Simulation summary

[r²SCAN+rVV10] Ag(001) deposited on Ta-terminated ε-Fe2N-structured Ta2N(0001): interfacial cleavage energy = 3.25 J m⁻², metal–substrate work of adhesion Wa (not exceeding 2σ_metal) = 2.59 J m⁻², wetting angle = 0 °, equilibrium interface separation deq = 2.25 angstrom
[r²SCAN] ZrMnS3 (space group P21/m), evaluated at temperature T = 600 K: κL,a = 1.4 W/mK, κph ∥ b = 2.5 W/mK, lattice thermal conductivity along the c axis = 2.2 W/mK
[LDA (VWN)] orthorhombic black P, -1.5% [100] uniaxial strain: density of states within about 0.2 eV of the Fermi energy = 0.043 states/eV per atom
[r²SCAN] Pa2MnSe6 (space group P21/c): occupation n_3d per Mn atom = 5.3, occupied Mn 3d band centre relative to the VBM = -3.53 eV, occupation n_6d per Pa atom = 2.7, occupation n_5f per Pa atom = 1.7, occupied Pa 5f band centre relative to the VBM = -2.01 eV, occupation n_4p per Se atom = 4.4
[strained cells' levels (r²SCAN, without spin-orbit coupling)] SnCu3P7 (space group P21/m), temperature: 600, bands: hse06, carriers: electrons, doping: 19: electron deformation potential = 2.0 eV
[r²SCAN+rVV10] Ge31Sb16Se53 glass (at.%) (remark: a learned potential made the glass): average Z*(Ge) = 2.24 e, average Z*(Sb) = 2.50 e, average Z*(Se) = -2.05 e
[HSE] Bi2IrO6 (space group P42/mnm): largest magnitude of the magnetisation integrated over one Ir-centred atomic sphere = 0.78 μ_B, largest magnitude of the magnetisation integrated over one O-centred atomic sphere = 0.20 μ_B
[HSE06+SOC] TiCu4Se4 (space group I-42m), electrons: thermopower at 600 K for a doping level of 1e+18 cm⁻³ = -695 μV/K, thermopower at 600 K for a doping level of 1e+19 cm⁻³ = -497 μV/K, thermopower at 600 K for a doping level of 1e+20 cm⁻³ = -302 μV/K, thermopower at 600 K for a doping level of 1e+21 cm⁻³ = -136 μV/K
[GGA-PBEsol] Co6FePd (space group Cmmm): B0 = 227 GPa
[r²SCAN+U] Cr3FeZn2O8 (space group R-3m): electric field gradient Vzz at Cr = 0.74 ×10²¹ V/m², Cr-site field-gradient asymmetry parameter = 0.60, absolute value of eQV_zz/h at the chromium nucleus = 2.70 MHz, frequency of the uppermost Cr NQR line = 1.43 MHz
[r²SCAN+U and HSE06] VGaF4 (space group C2/c): high-frequency dielectric constant = 3.19, phonon contribution to the static permittivity = 17.4, index of refraction = 1.79, birefringence δ = 0.052, normal-incidence reflectivity from ε∞ = 0.080, αe = 8.35 Å³ per formula unit
[r²SCAN] CrSrO4 (space group I41/a): Cr–O nearest-neighbor distance = 1.64 angstrom, Sr–O nearest-neighbor distance = 2.61 angstrom
[GGA-PBEsol] LiAg4 (space group Immm): volume per atom = 16.2 A^3/atom
[r²SCAN] Al2Pd4HfY (space group P-6m2): temperature coefficient of resistivity at 300 K = 0.36 % per K, electrical resistivity at 77 K = 3.6 micro-ohm cm, 8 nm wire resistivity at 300 K along the best of three axes = 26 micro-ohm cm, current-weighted MFP at 300 K = 6.2 nm, transport relaxation time τtr (Drude model, 300 K) = 10 fs, carrier thermal conductivity at 300 K according to the Wiedemann–Franz law = 35 W/mK
[r²SCAN] AlNiNb (space group I4mm): unscreened Drude ħω_p = 4.33 eV, minimum unscreened plasma energy over polarizations = 4.01 eV, lowest plasmon excitation energy = 18.33 eV, percentage of solar radiation absorbed by an opaque slab = 43 %, VLT (10 nm film) = 21 %, width of the hyperbolic region = 0.00 eV
[MACE-MPA-0 (machine-learned potential)] TlInRuH6 (space group P312): formation enthalpy = -0.01 eV/atom